Computed values

PaOTe [P4/nmm] was studied in r2SCAN+rVV10, where its unit-cell volume equals 130.8 Å³, its number of formula units Z equals 2 and its volume per atom equals 21.80 Å³. BaCoN [P42/mmc] was studied in r²SCAN, where its unit-cell volume equals 113.6 Å³, its number of atoms in the cell equals 6 and its volume per atom equals 18.94 Å³. RbCaZnBr5 [C2/c] was studied in r2SCAN+rVV10, where its unit-cell volume equals 1084 Å³ and its number of formula units Z equals 4. CuCrHfS4 [Imma] was studied in r²SCAN, where its unit-cell volume (28 atoms) equals 522.5 Å³. LaRh2Si2 [I4/mmm] was studied in r2SCAN+rVV10, where its unit-cell volume (Z = 2) equals 174.4 Å³. Within r²SCAN, delta-Y2Si2O7 [Pnma] is found to have a unit-cell volume (Z = 4) of 561.4 Å³. Within r²SCAN, NdNi2In [Pmma] is found to have a unit-cell volume of 148.9 Å³ and a number of atoms in the cell of 8. Within HSE, Ti2N2O [P-3m1] is found to have a unit-cell volume (Z = 1) of 49.01 Å³. ordered SrMgAgSi1.5Ge0.5 [C2] was studied in r²SCAN, where its unit-cell volume equals 426.1 Å³ and its number of atoms in the cell equals 20. Cs2VTeSe2 [C2/m] was studied in r2SCAN+rVV10, where its unit-cell volume (24 atoms) equals 930.2 Å³ and its volume per atom equals 38.76 Å³. C9H7Sb3 [P-1] was studied in rVV10, where its unit-cell volume (38 atoms) equals 493.2 Å³. Within rigid-ion Morse (force field), ZrTi2SiO8 [Cmmm] is found to have a unit-cell volume of 251.8 Å³ and a number of formula units Z of 2. Within GGA-PBE, LiMgOs2O6 [R32] is found to have a unit-cell volume (hexagonal axes, Z = 3) of 314.3 Å³. InAl2GaP2Sb2 [Pm] was studied in r²SCAN, where its unit-cell volume equals 207.0 Å³, its number of formula units Z equals 1 and its volume per atom equals 25.88 Å³. Within HSE, Mg2Cd3S4Se [R3m] is found to have a unit-cell volume (hexagonal axes) of 751.0 Å³ and a number of formula units Z of 3. La5Sn3 [P63/mcm] was studied in MACE-MPA-0 (machine-learned potential), where its unit-cell volume equals 541.8 Å³, its number of formula units Z equals 2 and its volume per atom equals 33.87 Å³.